Computed values

We ran r2SCAN+rVV10 on monoclinic germanium arsenide (GeAs) and found that its vibrational entropy (50 K) is 8.0 J/(mol K), its vibrational entropy (100 K) is 23.0 J/(mol K), its vibrational entropy (200 K) is 48.6 J/(mol K), its vibrational entropy (298 K) is 66.4 J/(mol K), its vibrational entropy (600 K) is 100.0 J/(mol K) and its vibrational entropy (1000 K) is 125.2 J/(mol K).

We ran r2SCAN+U on Mn3CrO8 (P6_3mc) and found that its vibrational entropy (50 K) is 5 J/(mol K), its vibrational entropy (100 K) is 24 J/(mol K), its vibrational entropy (200 K) is 90 J/(mol K), its vibrational entropy (298 K) is 161 J/(mol K), its vibrational entropy (600 K) is 332 J/(mol K) and its vibrational entropy (1000 K) is 475 J/(mol K).

We ran r2SCAN meta-GGA on BiScIrO6 (P-31c) and found that its vibrational entropy (50 K) is 19.8 J/(mol K), its vibrational entropy (100 K) is 58.5 J/(mol K), its vibrational entropy (200 K) is 132.3 J/(mol K), its vibrational entropy (298 K) is 196.2 J/(mol K), its vibrational entropy (600 K) is 333.0 J/(mol K) and its vibrational entropy (1000 K) is 442.8 J/(mol K).

When MgVSi2O6 (C2/c) is calculated with r2SCAN+U, the vibrational entropy (50 K) is 5 J/(mol K), the vibrational entropy (100 K) is 25 J/(mol K), the vibrational entropy (200 K) is 84 J/(mol K), the vibrational entropy (298 K) is 141 J/(mol K), the vibrational entropy (600 K) is 276 J/(mol K) and the vibrational entropy (1000 K) is 393 J/(mol K).